r²SCAN gives Sc3Co2Si2 [Pbcm, no. 57] a nearest-neighbour bond length d(Co–Si) of 2.28 Å, a nearest-neighbour bond length d(Sc–Co) of 2.56 Å and a nearest-neighbour bond length d(Sc–Si) of 2.75 Å.